We ran r2SCAN+U on Mg(VO)2(PO4)2 (space group C2) and found that its hull distance is 60 meV/atom and its calculated density is 3.12 g/cc.

When CuAuSe2S2 (space group P21/m) (calculated at 300 K) is calculated with DFT (r2SCAN), the median mean free path Λ of thermal energy carriers is 69 nm, the median speed of heat-carrying phonons is 1.9 km/s and the median relaxation time of heat-carrying phonons is 34 ps.

We ran r2SCAN+rVV10 shifted to the HSE06 gap on Ba3NBr3 (space group C2/m) and found that its refractive index n (λ → ∞) is 1.93, its electronic dielectric constant is 3.73, its n(589 nm) is 2.01, its birefringence in the long-wavelength limit is 0.110, its birefringence value (Δn) at λ = 589 nm is 0.151 and its threshold energy for direct absorption of 1 per micrometer is 2.96 eV.

We ran DSH on GaSiO3 (space group P-31m) (sheared by +2.25% between the [0001] and [11-20] axes) and found that its calculated Eg (direct) is 6.976 eV.